Computed values

- H2 Na2 Pd1 in I4/mmm: DFT-PBE unit cell volume 146.4 Å³, number of formula units Z 2
- 1T-tin diselenide in P-3m1: PBE+rVV10L unit cell volume 80.30 Å³, number of atoms in the cell 3, volume per atom 26.77 Å³
- Na3PS4 in I-43m: DFT-r2SCAN unit cell volume (Z = 2) 339.0 Å³, volume per atom 21.19 Å³
- Sr2HfNbO6 in P4/mmm: DFT-PBE unit cell volume (10 atoms) 138.0 Å³
- As6 Ga4 In4 P1 Sb1 in Pm: SevenNet-l3i5 (machine-learned potential) unit cell volume 433.4 Å³, number of formula units Z 1, volume per atom 27.09 Å³
- Co1 Ni3 Ti8 in P4/mmm: DFT-r2SCAN unit cell volume 173.2 Å³, number of formula units Z 1
- ScMg3 in P4/mmm: DFT-r2SCAN unit cell volume 92.04 Å³, number of atoms in the cell 4
- O4 Ti1 W1 in I-4m2: DFT-PBEsol unit cell volume 130.1 Å³, number of atoms in the cell 12
- Nb5 Ta2 in R-3m: DFT-HSE06 unit cell volume (hexagonal axes) 376.6 Å³, number of atoms in the cell 21, volume per atom 17.93 Å³
- As2 In3 Sb1 in P31m: PET-OMat-S+D3(BJ) (machine-learned potential) unit cell volume 368.4 Å³, number of atoms in the cell 12
- Al1 P1 Si1 in R3m: DFT-r2SCAN unit cell volume (hexagonal axes) 369.5 Å³, number of atoms in the cell 18
- O3 Re1 Sr1 in C2/m: DFT-PBEsol unit cell volume (Z = 4) 301.2 Å³, volume per atom 15.06 Å³